Simulation summary

crystal	symmetry	system	measured	functional	calculated band gap [eV]
ReAlSn	I4mm	-	-	WC	0.22
potassium trihydrogen selenite	No. 60	using the r2SCAN-rVV10 relaxed structure	optical gap 4.9 eV (single crystal, 298 K, approximate value, optical absorption edge)	r²SCANh	5.87
Rb4BeBr6	No. 8	-	-	HSE06	5.09
Cs3Nb5O14	No. 157	-	-	HSE06	5.19